Calculated properties

Q: What does r²SCAN+U shifted to the HSE06 gap give for CuFe(PO4)2 in R3?
A: The refractive index in the long-wavelength limit is 2.78, the high-frequency dielectric constant ε∞ is 7.74, the index of refraction n for 589 nm light is 1.72, the zero-frequency electronic birefringence Δn(0) is 0.167, the birefringence at a wavelength of 589 nm is 0.102 and the direct-transition absorption onset at α = 1 × 10⁴ cm⁻¹ is 1.11 eV.

Task: estimate the r²SCAN shifted to the HSE06 gap with spin–orbit coupling result for SrThF6 in Fm-3m.
Answer: refractive index in the long-wavelength limit 1.35, high-frequency dielectric constant ε∞ 1.81, index of refraction n for 589 nm light 1.35, Abbe coefficient 84, direct-transition absorption onset at α = 1 × 10⁴ cm⁻¹ 9.15 eV and theoretical absorption onset relative to the band gap 0.73 eV

Task: estimate the r²SCAN+rVV10 shifted to the HSE06 gap result for C16H12O2S in P-1.
Answer: refractive index in the long-wavelength limit 1.88, high-frequency dielectric constant ε∞ 3.52, index of refraction n for 589 nm light 1.95, zero-frequency electronic birefringence Δn(0) 0.342, birefringence at a wavelength of 589 nm 0.399 and Abbe coefficient 14

Task: estimate the r²SCAN+rVV10 shifted to the HSE06 gap result for Pr2Br5 in P21/m.
Answer: refractive index in the long-wavelength limit 2.33, high-frequency dielectric constant ε∞ 5.43, index of refraction n for 589 nm light 2.41, zero-frequency electronic birefringence Δn(0) 0.318, birefringence at a wavelength of 589 nm 0.951 and direct-transition absorption onset at α = 1 × 10⁴ cm⁻¹ 1.13 eV

Q: What does r²SCAN+rVV10 shifted to the HSE06 gap give for Rb2ScNpTe4 in P2/m?
A: The refractive index in the long-wavelength limit is 2.57, the high-frequency dielectric constant ε∞ is 6.62, the index of refraction n for 589 nm light is 3.19, the zero-frequency electronic birefringence Δn(0) is 0.335, the birefringence at a wavelength of 589 nm is 0.870 and the direct-transition absorption onset at α = 1 × 10⁴ cm⁻¹ is 1.43 eV.

Task: estimate the r²SCAN+rVV10 shifted to the HSE06 gap result for Tl2USe2S2 in Immm.
Answer: refractive index in the long-wavelength limit 3.75, high-frequency dielectric constant ε∞ 14.0, index of refraction n for 589 nm light 3.32, zero-frequency electronic birefringence Δn(0) 0.670, birefringence at a wavelength of 589 nm 0.180 and direct-transition absorption onset at α = 1 × 10⁴ cm⁻¹ 0.96 eV

Task: estimate the r²SCAN shifted to the HSE06 gap result for Zr2O3 in Pnma.
Answer: refractive index in the long-wavelength limit 3.28, high-frequency dielectric constant ε∞ 10.8, index of refraction n for 589 nm light 3.77, zero-frequency electronic birefringence Δn(0) 0.795, birefringence at a wavelength of 589 nm 1.243 and direct-transition absorption onset at α = 1 × 10⁴ cm⁻¹ 1.28 eV

Task: estimate the r²SCAN+rVV10 shifted to the HSE06 gap result for YAgTeS in P21.
Answer: refractive index in the long-wavelength limit 2.90, high-frequency dielectric constant ε∞ 8.41, index of refraction n for 589 nm light 3.43, zero-frequency electronic birefringence Δn(0) 0.117, birefringence at a wavelength of 589 nm 0.081 and direct-transition absorption onset at α = 1 × 10⁴ cm⁻¹ 2.00 eV

Task: estimate the r²SCAN+U shifted to the HSE06 gap result for Sr6MgW4O18 in P1.
Answer: refractive index in the long-wavelength limit 2.03, high-frequency dielectric constant ε∞ 4.11, index of refraction n for 589 nm light 2.06, zero-frequency electronic birefringence Δn(0) 0.048, birefringence at a wavelength of 589 nm 0.168 and direct-transition absorption onset at α = 1 × 10⁴ cm⁻¹ 1.86 eV

Task: estimate the r²SCAN+rVV10 shifted to the HSE06 gap result for C9H13Cl2CoNS2 in P-1.
Answer: refractive index in the long-wavelength limit 1.75, high-frequency dielectric constant ε∞ 3.07, index of refraction n for 589 nm light 1.78, zero-frequency electronic birefringence Δn(0) 0.090, birefringence at a wavelength of 589 nm 0.097 and Abbe coefficient 36

Task: estimate the r²SCAN+rVV10 shifted to the HSE06 gap result for FrRbTl2Cl8 in I-4.
Answer: refractive index in the long-wavelength limit 1.74, high-frequency dielectric constant ε∞ 3.04, index of refraction n for 589 nm light 1.79, zero-frequency electronic birefringence Δn(0) 0.016, birefringence at a wavelength of 589 nm 0.018 and Abbe coefficient 21

Task: estimate the r²SCAN+U shifted to the HSE06 gap result for K2MoO2(PO4) in Fmm2.
Answer: refractive index in the long-wavelength limit 1.82, high-frequency dielectric constant ε∞ 3.31, index of refraction n for 589 nm light 1.87, zero-frequency electronic birefringence Δn(0) 0.237, birefringence at a wavelength of 589 nm 0.282 and Abbe coefficient 20

Task: estimate the r²SCAN shifted to the HSE06 gap result for Na2Ga2SeS2 in C2/m.
Answer: refractive index in the long-wavelength limit 2.30, high-frequency dielectric constant ε∞ 5.30, index of refraction n for 589 nm light 2.45, zero-frequency electronic birefringence Δn(0) 0.075, birefringence at a wavelength of 589 nm 0.072 and direct-transition absorption onset at α = 1 × 10⁴ cm⁻¹ 2.71 eV

Q: What does r²SCAN shifted to the HSE06 gap give for NiScIO6 in P-31c?
A: The refractive index in the long-wavelength limit is 2.01, the high-frequency dielectric constant ε∞ is 4.02, the index of refraction n for 589 nm light is 2.05, the zero-frequency electronic birefringence Δn(0) is 0.093, the birefringence at a wavelength of 589 nm is 0.095 and the Abbe coefficient is 32.

Q: What does r²SCAN shifted to the HSE06 gap give for Ga2Se2S in Cc?
A: The refractive index in the long-wavelength limit is 2.48, the high-frequency dielectric constant ε∞ is 6.17, the index of refraction n for 589 nm light is 2.65, the zero-frequency electronic birefringence Δn(0) is 0.035, the birefringence at a wavelength of 589 nm is 0.047 and the direct-transition absorption onset at α = 1 × 10⁴ cm⁻¹ is 2.73 eV.

Task: estimate the r²SCAN+rVV10 shifted to the HSE06 gap result for K2NaRuCl6 in C2/m.
Answer: refractive index in the long-wavelength limit 1.81, high-frequency dielectric constant ε∞ 3.26, index of refraction n for 589 nm light 2.00, zero-frequency electronic birefringence Δn(0) 0.023, birefringence at a wavelength of 589 nm 0.163 and direct-transition absorption onset at α = 1 × 10⁴ cm⁻¹ 2.11 eV

Task: estimate the r²SCAN+rVV10 shifted to the HSE06 gap result for Ag3SbTe3 in R-3.
Answer: refractive index in the long-wavelength limit 4.78, high-frequency dielectric constant ε∞ 22.8, index of refraction n for 589 nm light 4.82, zero-frequency electronic birefringence Δn(0) 0.287, birefringence at a wavelength of 589 nm 0.942 and direct-transition absorption onset at α = 1 × 10⁴ cm⁻¹ 1.15 eV

Task: estimate the r²SCAN+rVV10 shifted to the HSE06 gap result for Fr5HBr4 in I4/mmm.
Answer: refractive index in the long-wavelength limit 1.67, high-frequency dielectric constant ε∞ 2.78, index of refraction n for 589 nm light 1.70, zero-frequency electronic birefringence Δn(0) 0.002, birefringence at a wavelength of 589 nm 0.006 and Abbe coefficient 25

Task: estimate the r²SCAN shifted to the HSE06 gap with spin–orbit coupling result for Sr2PbCdCl8 in P2/m.
Answer: refractive index in the long-wavelength limit 1.80, high-frequency dielectric constant ε∞ 3.23, index of refraction n for 589 nm light 1.84, zero-frequency electronic birefringence Δn(0) 0.070, birefringence at a wavelength of 589 nm 0.078 and Abbe coefficient 27

Q: What does r²SCAN+rVV10 shifted to the HSE06 gap give for C17H19MnO2 in P-1?
A: The refractive index in the long-wavelength limit is 1.78, the high-frequency dielectric constant ε∞ is 3.18, the index of refraction n for 589 nm light is 1.82, the zero-frequency electronic birefringence Δn(0) is 0.064, the birefringence at a wavelength of 589 nm is 0.085 and the Abbe coefficient is 28.

Task: estimate the r²SCAN shifted to the HSE06 gap with spin–orbit coupling result for CsBiSiO4 in P21/m.
Answer: refractive index in the long-wavelength limit 1.82, high-frequency dielectric constant ε∞ 3.32, index of refraction n for 589 nm light 1.86, zero-frequency electronic birefringence Δn(0) 0.072, birefringence at a wavelength of 589 nm 0.084 and Abbe coefficient 28

Q: What does r²SCAN shifted to the HSE06 gap give for MgInRhO4 in P4122?
A: The refractive index in the long-wavelength limit is 2.16, the high-frequency dielectric constant ε∞ is 4.67, the index of refraction n for 589 nm light is 2.25, the zero-frequency electronic birefringence Δn(0) is 0.010, the birefringence at a wavelength of 589 nm is 0.016 and the Abbe coefficient is 16.

Q: What does r²SCAN shifted to the HSE06 gap give for TlFePuO6 in P-31c?
A: The refractive index in the long-wavelength limit is 2.53, the high-frequency dielectric constant ε∞ is 6.41, the index of refraction n for 589 nm light is 2.98, the zero-frequency electronic birefringence Δn(0) is 0.348, the birefringence at a wavelength of 589 nm is 0.752 and the direct-transition absorption onset at α = 1 × 10⁴ cm⁻¹ is 2.22 eV.

Q: What does r²SCAN+rVV10 shifted to the HSE06 gap give for Y2CBr2 in R-3m?
A: The refractive index in the long-wavelength limit is 2.59, the high-frequency dielectric constant ε∞ is 6.69, the index of refraction n for 589 nm light is 2.56, the zero-frequency electronic birefringence Δn(0) is 0.273, the birefringence at a wavelength of 589 nm is 0.083 and the direct-transition absorption onset at α = 1 × 10⁴ cm⁻¹ is 1.66 eV.

Task: estimate the r²SCAN shifted to the HSE06 gap result for SrSnB12 in Fm-3m.
Answer: refractive index in the long-wavelength limit 3.11, high-frequency dielectric constant ε∞ 9.65, index of refraction n for 589 nm light 3.44, direct-transition absorption onset at α = 1 × 10⁴ cm⁻¹ 2.60 eV, theoretical absorption onset relative to the band gap 1.70 eV and direct-transition absorption onset at α = 10 × 10⁴ cm⁻¹ 3.23 eV

Q: What does r²SCAN+rVV10 shifted to the HSE06 gap give for Ni3P2Se8 in P-3m1?
A: The refractive index in the long-wavelength limit is 3.10, the high-frequency dielectric constant ε∞ is 9.63, the index of refraction n for 589 nm light is 3.87, the zero-frequency electronic birefringence Δn(0) is 0.408, the birefringence at a wavelength of 589 nm is 0.176 and the direct-transition absorption onset at α = 1 × 10⁴ cm⁻¹ is 1.44 eV.

Q: What does r²SCAN shifted to the HSE06 gap give for Be3(PO4)2 in C2/c?
A: The refractive index in the long-wavelength limit is 1.60, the high-frequency dielectric constant ε∞ is 2.56, the index of refraction n for 589 nm light is 1.61, the zero-frequency electronic birefringence Δn(0) is 0.020, the birefringence at a wavelength of 589 nm is 0.021 and the Abbe coefficient is 100.

Q: What does r²SCAN shifted to the HSE06 gap give for LaAlGeO5 in C2/c?
A: The refractive index in the long-wavelength limit is 1.87, the high-frequency dielectric constant ε∞ is 3.48, the index of refraction n for 589 nm light is 1.89, the zero-frequency electronic birefringence Δn(0) is 0.081, the birefringence at a wavelength of 589 nm is 0.085 and the Abbe coefficient is 51.

Q: What does r²SCAN+rVV10 shifted to the HSE06 gap give for TaIBr3 in Immm?
A: The refractive index in the long-wavelength limit is 2.40, the high-frequency dielectric constant ε∞ is 5.75, the index of refraction n for 589 nm light is 2.66, the zero-frequency electronic birefringence Δn(0) is 0.270, the birefringence at a wavelength of 589 nm is 0.374 and the direct-transition absorption onset at α = 1 × 10⁴ cm⁻¹ is 1.92 eV.

Q: What does r²SCAN+rVV10 shifted to the HSE06 gap give for C7H5O2Cl in P-1?
A: The refractive index in the long-wavelength limit is 1.82, the high-frequency dielectric constant ε∞ is 3.30, the index of refraction n for 589 nm light is 1.88, the zero-frequency electronic birefringence Δn(0) is 0.544, the birefringence at a wavelength of 589 nm is 0.626 and the Abbe coefficient is 18.

Q: What does r²SCAN+U shifted to the HSE06 gap give for FePaGe2O8 in I-4m2?
A: The refractive index in the long-wavelength limit is 2.07, the high-frequency dielectric constant ε∞ is 4.28, the index of refraction n for 589 nm light is 2.14, the zero-frequency electronic birefringence Δn(0) is 0.028, the birefringence at a wavelength of 589 nm is 0.022 and the Abbe coefficient is 19.

Q: What does r²SCAN+U+rVV10 shifted to the HSE06 gap give for Ni3O(OH)4 in P-3m1?
A: The refractive index in the long-wavelength limit is 1.84, the high-frequency dielectric constant ε∞ is 3.40, the index of refraction n for 589 nm light is 1.87, the zero-frequency electronic birefringence Δn(0) is 0.003, the birefringence at a wavelength of 589 nm is 0.010 and the Abbe coefficient is 38.